Calculated properties

With DFT (r2SCAN), we obtain for Hg(OH)F (space group P212121) a magnitude of CQ(H) of 0.155 MHz, a frequency of the uppermost H NQR line of 0.119 MHz, a F-site Vzz of 1.99 ×10²¹ V/m² and a quadrupole asymmetry parameter for fluorine of 0.75.
With DFT (r2SCAN), we obtain for SrH2BrF8 (space group #2) a magnetic moment of 0.0 Bohr magnetons per atom.
With DFT (r2SCAN), we obtain for BaCa2LaAu4 (space group R-3m) a Ba-site Vzz of -2.99 ×10²¹ V/m², a quadrupole asymmetry parameter for barium of 0.00, a magnitude of CQ(Ba) of 17.1 MHz, a frequency of the uppermost Ba NQR line of 8.54 MHz, a Ca-site Vzz of 2.79 ×10²¹ V/m² and a quadrupole asymmetry parameter for calcium of 0.00.
Calculations on Zr4PtC2 (space group Cmcm) with DFT (r2SCAN) yield a L* of 72, an a* coordinate in CIELAB color space of 1, a CIE 1976 b* coordinate of 9 and a CIELAB chroma C* of 9.
With r2SCAN+U, we obtain for CaMoO3 (space group #14) an αa (300 K) of 8.6 10⁻⁶/K, a coefficient of linear thermal expansion (CLTE) parallel to b at 300 K of 14.7 10⁻⁶/K and a linear thermal expansion coefficient along the c axis at 300 K of -0.4 10⁻⁶/K. In the lab, CaMoO3 (perovskite, Pnma) shows a linear thermal expansion coefficient of 11 10⁻⁶/K (300 to 1273 K, oxygen-deficient, in air, N2 or H2).
With DFT (r2SCAN), we obtain for NbCo3In2 (space group #123) a modulus of rigidity (G) of 66.9 GPa, a modulus of elasticity of 171 GPa, a Poisson's ratio σ of 0.28, a density of 9.13 g/cm3, a bulk modulus of 131 GPa and an elastic anisotropy (universal index) of 0.72.
Calculations on Te(10-10) [P3_121] with a Bi2O2S(021) [Pnnm] overlayer with r2SCAN+rVV10 yield a W_sep of 0.30 J/m2, a shortest interfacial contact distance of 2.91 angstrom and a dipole potential step across the interface of -0.16 eV.
Calculations on FePt2Al4 (space group #166) with DFT (r2SCAN) yield an elastic stiffness C11 of 254 GPa, an elastic stiffness C12 of 114 GPa, an elastic stiffness C13 of 99.2 GPa, an elastic stiffness C33 of 266 GPa, an elastic stiffness C44 of 67.6 GPa and an elastic stiffness C14 of -7.5 GPa.
Calculations on Pd2TiIn (space group #123) with DFT (r2SCAN) yield an elastic stiffness C11 of 183 GPa, an elastic stiffness C12 of 145 GPa, an elastic stiffness C13 of 114 GPa, an elastic stiffness C33 of 175 GPa, an elastic stiffness C44 of 50.1 GPa and an elastic stiffness C66 of 78.4 GPa.
Calculations on the (100) surface of Na11Li5Ba14N6 (space group #216) (top layer 2 Na, then 2 Li and, on the other side, top layer N, then 4 Ba) with DFT (r2SCAN) yield an average surface energy of 0.25 J/m2 and a half the trace of the mean surface stress tensor (tensile positive) of 0.3 N/m.
With linear response in r2SCAN, we obtain for Nb4SiC3 MAX phase (spin-orbit: if heavy) a λep of 0.82.
With DFT (r2SCAN), we obtain for In2SbAlAs4 (space group #160) a lowest zone-center optical phonon frequency (negative if imaginary) of 41.58 cm^-1.
Calculations on Sr2ScTaO6 (space group #225) with DFT (r2SCAN) yield a shortest Ta–O distance of 1.98 angstrom, a shortest Sc–O distance of 2.07 angstrom and a shortest Sr–O distance of 2.86 angstrom.
With DFT (r2SCAN), we obtain for AuCu3-type ThSn3 a L* of 85, an a* coordinate in CIELAB color space of 0.00, a CIE 1976 b* coordinate of 2 and a CIELAB chroma C* of 2.
Calculations on BaFeF5 (space group P21/c) with r2SCAN+U yield a Ba-projected mean phonon frequency of 99 cm^-1, a Fe-projected mean phonon frequency of 282 cm^-1 and a F-projected mean phonon frequency of 272 cm^-1.
With GFN1-xTB (tight binding), we obtain for Nb8Ti (space group I4/mmm) (-3.6% biaxial strain in the (100) plane) an E_strained − E_unstrained of 19.87 meV per atom and a mean in-plane stress σ∥ (positive = tensile) of -4.173 GPa.
Calculations on HgCdSSe (space group #8) with SevenNet-l3i5 (machine-learned potential) yield a formation energy from the elements of -0.4 eV atom⁻¹.
Calculations on the (011) surface of K2Na(CO3)(HCO3)·2H2O (space group Pnma) (ending in OH over H) with r2SCAN+rVV10 yield a surface energy σ of 0.4 J/m2.
Calculations on Mg2SiSe4 (space group Pnma) (at 600 K) with DFT (r2SCAN) yield a wavenumber below which modes carry 50% of the heat in a polycrystal with 100 nm grains of 51 cm^-1 and a wavenumber below which modes carry 90% of the heat in a polycrystal with 100 nm grains of 122 cm^-1.
With DFT (r2SCAN), we obtain for La3Pd2Al9 (space group #71) a DOS(EF) of 0.33 per eV per atom.
With r2SCAN+rVV10, we obtain for the (011) surface of K2AgTaS4 (space group #70) (top layer K, then S) a calculated forbidden gap width at the crystal surface of 2.73 eV.
Calculations on InGa3Te4 (space group P2/m) with r2SCAN+rVV10 yield a formation energy from the elements of -0.4 eV atom⁻¹.
Calculations on Y5SiS4 (space group #87) with DFT (r2SCAN) yield a DOS(EF) of 0.34 per eV per atom.
With DFT (r2SCAN), we obtain for Ag3ScF7 (space group #8) a DOS(EF) of 0.54 per eV per atom.
With DFT (r2SCAN), we obtain for Ra5AmO6 (space group #12) a formation energy from the elements of -2.5 eV atom⁻¹.
Calculations on Gd6IrO12 (space group #148) with DFT (r2SCAN) yield an upper limit of the phonon spectrum of 697 cm^-1, an average phonon frequency ⟨ω⟩ of 310 cm^-1, a Debye temperature θD from the average phonon frequency of 594 K, a largest phonon DOS gap of 38 cm^-1, a zero-point energy of 57.6 meV per atom and a specific heat cv at 298 K of 0.289 J g⁻¹ K⁻¹.
With r2SCAN with hybrid band edges, we obtain for the GaN/Sc0.8B0.2O1.5 interface (remark: a learned potential made the glass; this method failed a lab check: barrier for electrons) an electron injection barrier of 2.095 eV.
With r2SCAN, for the best-conducting or the mean polarisation, we obtain for Fe13Ga3 (space group Amm2) (remark: above a zero of ε1 at 6.04 eV that is too damped to count) an energy of the lowest-lying plasmon mode for the most conducting or the mean polarization of 16.35 eV.
Calculations on SbSiTe3 (space group #148) with r2SCAN+rVV10 yield an elastic stiffness C11 of 66.3 GPa, an elastic stiffness C12 of 21.4 GPa, an elastic stiffness C13 of 11.9 GPa, an elastic stiffness C33 of 26.4 GPa, an elastic stiffness C44 of 10.2 GPa and an elastic stiffness C14 of -0.1 GPa.
With DFT (r2SCAN), we obtain for La2FeRu2 (space group Immm) a Drude plasma frequency of 3.06 eV, a r.m.s. Fermi speed of 4.04 ×10⁵ m/s, a product of electrical resistivity ρ and carrier mean free path λ of 22.6 ×10⁻¹⁶ Ω m², a smallest principal plasma frequency of 2.87 eV, a ħω_p (max) of 3.23 eV and a figure of merit ρλ along the optimal transport axis of 21.3 ×10⁻¹⁶ Ω m².
Calculations on Ta2WGe6 (space group #21) with DFT (r2SCAN) yield a ratio of absorption cross-section to particle volume for a small sphere suspended in water at wavelengths of 400 to 700 nm of 7.5 μm²/μm³ and a ratio of absorption cross-section to particle volume for a small sphere suspended in water at wavelengths of 700 to 1350 nm of 3.5 μm²/μm³.
Calculations on LaScAgGa (space group #216) with DFT (r2SCAN) yield a modulus of rigidity (G) of 21.4 GPa, a modulus of elasticity of 58.2 GPa, a Poisson's ratio σ of 0.36, a density of 6.32 g/cm3, a bulk modulus of 67.8 GPa and an elastic anisotropy (universal index) of 0.00.